First-principles data

DFT-PBEsol gives the titanium gallium nitride Ti2GaN (space group R-3m) an E_f of -1.30 eV atom⁻¹.
DFT-PBEsol predicts that Y6P3As2Bi (space group C2/m) has an E_f of -1.49 eV atom⁻¹.
DFT (r2SCAN) predicts that the Sc-Ag-Hg compound ScAg3Hg2 (space group P4/mmm) has an E_f of -0.15 eV atom⁻¹.
DFT (r2SCAN) predicts that the Zr-Ni-Rh compound ZrNi2Rh (space group P4/mmm) has an E_f of -0.55 eV atom⁻¹.
DFT (r2SCAN) predicts that Am2GeMoO8 (space group I-4) has an E_f of -2.62 eV atom⁻¹.
DFT (r2SCAN) gives the Hf-Pt-Au compound HfPtAu2 (space group Pmmn) an E_f of -0.72 eV atom⁻¹.
DFT (r2SCAN) gives the Ba-Ag-Zn-Sn compound BaAgZnSn2 (space group I-4m2) an E_f of -0.44 eV atom⁻¹.
DFT (r2SCAN) predicts that the sodium iridium oxide Na2Ir2O7 (space group Imma) has an E_f of -1.07 eV atom⁻¹.
DFT (r2SCAN) predicts that the V-Fe compound V7Fe6 (space group R-3m) has an E_f of 0.00 eV atom⁻¹.
AM05 predicts that the barium lanthanum telluride BaLa3Te4 (space group Cmmm) (remark: doubtful: it includes the strain energy of another functional's geometry) has an E_f of -1.60 eV atom⁻¹.
MACE-MPA-0 (machine-learned potential) gives the Gd-Sn compound GdSn (space group Pm-3m) an E_f of -0.61 eV atom⁻¹.
DFT-PBEsol predicts that the Ta-Re-W compound Ta2Re4W (space group C2/m) has an E_f of -0.08 eV atom⁻¹.
r2SCAN0 gives terbium orthovanadate (space group I4_1/amd) an E_f of -3.35 eV atom⁻¹.
r2SCAN+rVV10 gives the gold tantalum selenide Au3TaSe4 (space group P-43m) an E_f of -0.29 eV atom⁻¹.
optB88-vdW gives hexagonal InGaO3 (space group P63/mmc) an E_f of -1.90 eV atom⁻¹.
r2SCAN+U predicts that the scandium iridium molybdenum oxide ScIrMo2O8 (space group C2/m) has an E_f of -2.15 eV atom⁻¹.
DFT (r2SCAN) gives the Pt-Cu-Au compound Pt3Cu12Au (space group P4/mmm) an E_f of -0.14 eV atom⁻¹.
DFT (r2SCAN) gives the Sc-Zr-Mo compound ScZr3Mo8 (space group R3m) an E_f of -0.10 eV atom⁻¹.
DFT (r2SCAN) gives the Sc-Zr-Ru compound Sc2ZrRu3 (space group P4/mmm) an E_f of -0.66 eV atom⁻¹.
hybrid DFT (HSE06) gives ordered WMo2Al0.5Ga0.5 (space group P1) (remark: doubtful: it includes the strain energy of another functional's geometry) an E_f of -0.14 eV atom⁻¹.
DFT (r2SCAN) predicts that the zinc platinum oxide Zn2PtO4 (space group P4_322) has an E_f of -1.23 eV atom⁻¹.
rVV10 predicts that C12H12I4CuN2 (space group P-1) has an E_f of -0.19 eV atom⁻¹.
r2SCAN+rVV10 predicts that the scandium magnesium oxide Sc2MgO (space group P6_3/mmc) has an E_f of -1.60 eV atom⁻¹.
DFT (r2SCAN) predicts that Sr5Pa5O18 (space group P-1) has an E_f of -3.64 eV atom⁻¹.